{"compound": "Y2Ni4GaSn3", "space_group": "P-4m2", "method": "r2SCAN", "ρ_calc [g/cc]": 7.61}